Task: estimate the r2SCAN result for C15 Ni₂Sc.
Answer: density 6.71 g/cm³, energy above competing phases -65 meV/atom, cohesive energy 4.93 eV/atom and states at Fermi level 0.63 per eV per atom

Task: estimate the r2SCAN result for Cs5Cd2Tl11 [Amm2].
Answer: density 7.40 g/cm³, energy above competing phases -26 meV/atom, cohesive energy 1.76 eV/atom and states at Fermi level 0.25 per eV per atom